Simulation summary

[PBE] MnZnSeTe (#156) (remark: not the ground state): cell volume (4 atoms) = 87.55 Å³
[r²SCAN] Li2GeO3 (lithium metagermanate) (#44): cell volume (Z = 2) = 125.2 Å³
[r²SCAN] NaBi(TeO3)2 (R3): cell volume (hexagonal axes) = 550.5 Å³, number of atoms in the cell = 30
[PET-OMat-S (machine-learned potential)] CrRh6Pd (#123): cell volume (8 atoms) = 111.2 Å³
[r2SCAN+D3(BJ)+SOC] Nb3VS10 (Pm): cell volume = 377.4 Å³, number of atoms in the cell = 14, volume per atom = 26.96 Å³
[PET-MAD-S 1.6 (machine-learned potential)] Ga6N5P (#156): cell volume (Z = 1) = 151.0 Å³
[PBE] zinc-blende BP (F-43m): cell volume (8 atoms) = 94.27 Å³
[MACE-MPA-0 (machine-learned potential)] AgCu3 (P4/nmm): cell volume = 108.6 Å³, number of formula units Z = 2
[r2SCAN+rVV10] Mg2Al2SiO5(OH)4 (#4): cell volume (Z = 2) = 335.5 Å³, volume per atom = 9.320 Å³
[RPBE+D3] LaB6 (lanthanum hexaboride) (#221): cell volume = 71.46 Å³, number of formula units Z = 1
[r²SCAN] NbTc2 (I4/mmm): cell volume (6 atoms) = 93.06 Å³, volume per atom = 15.51 Å³
[r²SCAN] CuAl3P2Se2 (P-4m2): cell volume = 168.5 Å³, number of formula units Z = 1
[SevenNet-l3i5 (machine-learned potential)] MoWGe4 (#22): cell volume = 374.3 Å³, number of formula units Z = 4
[optB88-vdW] Li2TlBiBr6 (#148): cell volume (hexagonal axes, Z = 3) = 1010 Å³
[PBEsol] LiInCO4 (#62): cell volume = 271.0 Å³, number of formula units Z = 4
[CHGNet 0.3.0 (machine-learned potential)] W3O8 (#65): cell volume (Z = 2) = 268.0 Å³
[MACE-MPA-0+D3(BJ) (machine-learned potential)] TeBr2 (tellurium dibromide) (#136): cell volume = 245.7 Å³, number of atoms in the cell = 6
[r²SCAN] MgZn3Se3Te (#38): cell volume (16 atoms) = 400.6 Å³, volume per atom = 25.04 Å³
[r2SCAN+rVV10] δ-hafnium nitride: cell volume (Z = 4) = 92.03 Å³
[r²SCAN] La2Co2Al (#65): cell volume (Z = 2) = 225.0 Å³, volume per atom = 22.50 Å³
[r2SCANh] Ca2Os3O8 (#8): cell volume = 321.9 Å³, number of formula units Z = 2
[PBE] C15 ZrV2: cell volume (24 atoms) = 397.5 Å³
[MACE-MPA-0+D3(BJ) (machine-learned potential)] CsLaTe2 (#160): cell volume (hexagonal axes, Z = 3) = 511.9 Å³
[r²SCAN] ScMgGe2 (#123): cell volume = 73.64 Å³, number of formula units Z = 1